Simulation summary

NaInGe2O6 (space group C2/c); r2SCAN; distance to the next valence band 0.08 eV
Sc2CI2 (space group P-3m1); r²SCAN+rVV10; distance to the next valence band 0.00 eV
C16H4F10N4 (space group P-1); r²SCAN+rVV10; distance to the next valence band 0.36 eV
BaAu2Te2 (space group Pnma); r²SCAN+rVV10; distance to the next valence band 0.02 eV
C12H14N4O5 (space group P-1); r²SCAN+rVV10; distance to the next valence band 0.00 eV
Fr4HfS4 (space group I-42m); r²SCAN+rVV10; distance to the next valence band 0.00 eV
C8H6F3IO6S (space group P-1); r²SCAN+rVV10; distance to the next valence band 0.04 eV
Fr2ThF6 (space group Immm); r2SCAN; distance to the next valence band 0.00 eV
La2Cu2O2TeS (space group P4mm); r2SCAN; distance to the next valence band 0.00 eV
BaSr5As4 (space group C2/m); r²SCAN+rVV10; distance to the next valence band 0.93 eV
LiBaBS3 (space group P2_1/c); r2SCAN; distance to the next valence band 0.09 eV
Ba2ZnB6O12 (space group P-1); r2SCAN; distance to the next valence band 0.14 eV
Na2LaYF8 (space group I-4m2); r2SCAN; distance to the next valence band 0.10 eV
Cs3K2CeF9 (space group P-3m1); r2SCAN; distance to the next valence band 0.00 eV
Rb3NdTb2S6 (space group C2/m); r²SCAN+rVV10; distance to the next valence band 0.00 eV
Ba5Re3O15(NO3) (space group P6_3cm); r2SCAN; distance to the next valence band 0.00 eV
C14H19NO2 (space group P2_1); r²SCAN+rVV10; distance to the next valence band 0.00 eV
Cs2NaRhH6 (space group P-3m1); r2SCAN; distance to the next valence band 0.00 eV
C14H20O3 (space group P-1); r²SCAN+rVV10; distance to the next valence band 0.00 eV
KSnSb (space group P6_3mc); r²SCAN+rVV10; distance to the next valence band 0.59 eV
K2AuInCl6 (space group P1); r²SCAN+rVV10; distance to the next valence band 0.14 eV
yttrium carbonate (space group I2_13); r2SCAN; distance to the next valence band 0.00 eV
BaYAgO3 (space group P2_1/m); r2SCAN; distance to the next valence band 0.00 eV
RaCaOsO6 (space group P312); r2SCAN; distance to the next valence band 0.14 eV
Sr2Cu2S3 (space group C2/m); r2SCAN; distance to the next valence band 0.00 eV
Sr2SeS (space group R-3m); r²SCAN+rVV10; distance to the next valence band 0.00 eV
C7H11N3O3 (space group P-1); r²SCAN+rVV10; distance to the next valence band 0.24 eV
Cs2Na(NH2)3 (space group P4_2/m); r2SCAN; distance to the next valence band 0.00 eV
Na3La5Cl18 (space group P-6); r²SCAN+rVV10; distance to the next valence band 0.00 eV
elpasolite Cs2NaYBr6 (space group Fm-3m); r²SCAN+rVV10; distance to the next valence band 0.00 eV
CaNb2O3(PO4)2 (space group C2/c); r2SCAN; distance to the next valence band 0.04 eV
Ca3Ta2O8 (space group I4_1/a); r2SCAN; distance to the next valence band 0.00 eV